zinc-blende BeS (F-43m)
functional: MS-PBEl
volume of the unit cell (Z = 4): 116.7 Å³

hcp cadmium (P6₃/mmc)
functional: rSCAN
remark: doubtful: the k-mesh, or the interpolation on it, may be too coarse
unit cell volume (2 atoms): 43.34 Å³

Ru₆Al₄SiGe (C2/m)
functional: DFT (PBEsol)
unit cell volume: 312.2 Å³
number of atoms in the cell: 24
volume per atom: 13.01 Å³

Hf₃InGaB₃ (P321)
functional: DFT (r2SCAN)
conventional cell volume (Z = 6): 709.0 Å³

Sc3Pb (P63/mmc)
functional: DFT-LDA
volume of the unit cell: 175.9 Å³
number of formula units Z: 2

YPSe (Pnma)
functional: DFT (r2SCAN)
unit cell volume: 254.3 Å³
number of formula units Z: 4

Pb3CdSeSTe2 (P1)
functional: DFT (PBEsol)
unit cell volume: 684.4 Å³
number of formula units Z: 3

CaHfN2 (P4/nmm)
functional: optB88-vdW
cell volume (Z = 2): 125.9 Å³

MnFeP₂ (Pmc2₁)
functional: DFT (r2SCAN)
unit cell volume: 94.72 Å³
number of formula units Z: 2
volume per atom: 11.84 Å³

Ca₆Sn₂ON (Fm-3m)
functional: DFT (r2SCAN)
conventional cell volume: 911.6 Å³
number of atoms in the cell: 40
volume per atom: 22.79 Å³

B20 cobalt monosilicide
functional: DFT (PBE)
cell volume V (Z = 4): 86.94 Å³
volume per atom: 10.87 Å³

gallium arsenide (GaAs)
functional: DFT-LDA
unit cell volume: 179.8 Å³
number of atoms in the cell: 8

KAg₂VO₄ (I-42m)
functional: SevenNet-l3i5 (machine-learned potential)
volume of the unit cell (Z = 2): 255.9 Å³

Sr₃SbBr₃ (Pm-3m)
functional: SG4
volume of the conventional unit cell: 258.1 Å³
number of formula units Z: 1
volume per atom: 36.87 Å³

Cu₂InAlSe₄ (I-4)
functional: r²SCAN+rVV10
unit cell volume: 364.0 Å³
number of formula units Z: 2

RbCdF₂Cl (P4mm)
functional: PET-MAD-S 1.6 (machine-learned potential)
volume of the conventional unit cell (Z = 1): 112.1 Å³